Crystal  Symmetry  Method  Remark  Result
hexagonal magnesium aluminum boride MgAl₂B₆  P6/mmm  HSE12s+SOC  -  conventional cell volume 77.72 Å³; number of atoms in the cell 9
TiRuO3  R3c  r²SCAN  -  unit cell volume (hexagonal axes) 308.2 Å³; number of atoms in the cell 30
orthorhombic lithium copper indium sulfide LiCuInS₃  Imm2  PET-MAD-S 1.6 (machine-learned potential)  -  unit cell volume (Z = 2) 225.7 Å³
monoclinic Hg₃ZnS₃Se  Pm  DFT-LDA  -  volume of the conventional unit cell 191.4 Å³; number of formula units Z 1; volume per atom 23.93 Å³
cubic Y-Pd-Li compound YPdLi₄  F-43m  PET-MAD-S 1.6 (machine-learned potential)  -  cell volume V (Z = 4) 408.1 Å³
monoclinic Zr₃Ge₃N₈  C2  PET-MAD-S 1.6 (machine-learned potential)  -  volume of the conventional unit cell (Z = 2) 354.1 Å³
AgGaO2  I-42d  HSE  -  unit cell volume (Z = 4) 219.3 Å³
La9Rh2Sn3  P-3m1  r²SCAN  -  cell volume V (Z = 1) 452.7 Å³
hexagonal lithium arsenide Li₃As  P6₃/mmc  PBEsol+D3(BJ)  -  unit cell volume (Z = 2) 119.6 Å³
monoclinic V-Pd-Ag-Au compound V₄Pd₄Ag₃Au  C2  GGA-PBEsol  doubtful  volume of the unit cell (24 atoms) 350.6 Å³
orthorhombic Ba₂HfOS₃  Immm  HSE  -  conventional cell volume (Z = 2) 338.3 Å³; volume per atom 24.16 Å³
rhombohedral ordered AlP₀.₅As₀.₂₅Sb₀.₂₅  R3m  r2SCAN+D3(BJ)  -  volume of the conventional unit cell (hexagonal axes) 548.4 Å³; number of atoms in the cell 24
SrCa2P2  P-3m1  PET-MAD-S 1.6 (machine-learned potential)  -  unit cell volume 143.2 Å³; number of atoms in the cell 5
orthorhombic Sc-Au-Ga compound Sc₃AuGa₃  Imm2  r²SCAN  -  cell volume V 265.7 Å³; number of atoms in the cell 14
hexagonal Ti-Sn compound Ti₂Sn  P-62m  HSE  -  unit cell volume 110.3 Å³; number of formula units Z 2
tetragonal Cu-Ni-Al compound CuNi₂Al₃  P4/mmm  PET-OMAD-S (machine-learned potential)  -  unit cell volume (Z = 1) 72.53 Å³